- rhombohedral NaYbS$_{2}$ (R-3m): DFT (PBEsol) volume of the conventional unit cell (hexagonal axes) 255.1 Å³, number of atoms in the cell 12, volume per atom 21.26 Å³
- tetragonal CdV$_{2}$O$_{4}$ (I4$_{1}$/a): r²SCAN+U volume of the unit cell 330.4 Å³, number of atoms in the cell 28